Calculated properties

Ca2Rh3As [R-3m, rhombohedral], +0.5% (0001) biaxial strain | PBEsol (remark: without LO-TO splitting) | top zone-centre optical mode 272 cm⁻¹
P63mc AlN(11-20) on Immm Na2PtO2(001), fit 3 | r2SCAN+rVV10 | W_sep 1.14 J m-2 | shortest nearest-neighbor distance across the interface 1.91 Å | interfacial dipole shift 2.76 eV